r2SCAN+U+rVV10 run on quadruple perovskite Cs4Bi2MnCl12 finished: unit cell volume (hexagonal axes) = 1775 Å³, number of atoms in the cell = 57, volume per atom = 31.14 Å³
DFT (LDA) run on Al3Te2Se [C2/m] finished: unit cell volume (Z = 2) = 269.6 Å³, volume per atom = 22.47 Å³
DFT-r2SCAN run on Ba2GaNbO6 [Fm-3m] finished: unit cell volume (40 atoms) = 524.4 Å³, volume per atom = 13.11 Å³
DFT-PBEsol run on ZnPd3 [P63/mmc] finished: unit cell volume = 114.0 Å³, number of atoms in the cell = 8, volume per atom = 14.26 Å³
DFT-PBEsol run on Sc2IrCo [Fm-3m] finished: unit cell volume = 248.5 Å³, number of formula units Z = 4
DFT-r2SCAN run on TaRuRhNi [Pmmm] finished: unit cell volume (4 atoms) = 54.77 Å³, volume per atom = 13.69 Å³
DFT-r2SCAN run on BaAu2InGe [P4/nmm] finished: unit cell volume = 242.6 Å³, number of formula units Z = 2
MACE-MPA-0 (machine-learned potential) run on C15b Laves phase MgCu4Sn finished: unit cell volume (Z = 4) = 357.7 Å³
DFT-PBE run on Al2GaP3 [Cc] finished: unit cell volume (24 atoms) = 505.4 Å³, volume per atom = 21.06 Å³
DFT-r2SCAN run on CaAg2In [Fm-3m] finished: unit cell volume = 344.5 Å³, number of atoms in the cell = 16
DFT-r2SCAN run on langasite-type Sr3Al3TaSi2O14 finished: unit cell volume (23 atoms) = 293.9 Å³
DFT-r2SCAN run on HfCoPdSi2 [Cmme] finished: unit cell volume = 285.9 Å³, number of formula units Z = 4, volume per atom = 14.30 Å³
DFT-HSE06 run on ScPd3B [Pm-3m] finished: unit cell volume (5 atoms) = 73.93 Å³
DFT-r2SCAN run on HfTaTc [Cmcm] finished: unit cell volume (12 atoms) = 211.6 Å³
MACE-MPA-0 (machine-learned potential) run on NbW6 [R-3m] finished: unit cell volume (hexagonal axes) = 342.3 Å³, number of atoms in the cell = 21, volume per atom = 16.30 Å³
PET-MAD-S 1.6 (machine-learned potential) run on B2 YZn [Pm-3m] finished: unit cell volume = 45.43 Å³, number of atoms in the cell = 2, volume per atom = 22.72 Å³
HSE12 run on TiIr2Ga [Fm-3m] finished: unit cell volume (16 atoms) = 227.6 Å³
DFT-PBEsol run on BaAg5Zn2 [Immm] finished: unit cell volume (16 atoms) = 323.3 Å³, volume per atom = 20.21 Å³
r2SCAN+U+rVV10 run on Cs2CrCl4F2 [C2/m] finished: unit cell volume = 455.0 Å³, number of atoms in the cell = 18
DFT-r2SCAN run on ZrMo3 [Pm-3n] finished: unit cell volume = 138.8 Å³, number of formula units Z = 2, volume per atom = 17.35 Å³
HISS run on Rb2K2BeAs2 [R-3m] finished: unit cell volume (hexagonal axes, 21 atoms) = 771.5 Å³, volume per atom = 36.74 Å³
DFT-r2SCAN run on LaAgSn [F-43m] finished: unit cell volume (Z = 4) = 340.0 Å³
r2SCAN+D3(BJ) run on C6H16Al2Cl4N2 [P-1] finished: unit cell volume = 335.2 Å³, number of atoms in the cell = 30, volume per atom = 11.17 Å³
DFT-r2SCAN run on RbAg2AsS4 [I-42m] finished: unit cell volume (16 atoms) = 390.9 Å³